Computed values

Formula & Functional & Ideal work of separation [J/m2] & Shortest distance across the interface [Å] & Interface dipole Δ [eV] \\
\hline
AgBr(100)/AgAlS$_{2}$(101) interface & r2SCAN+rVV10 & 0.63 & 2.41 & -1.03 \\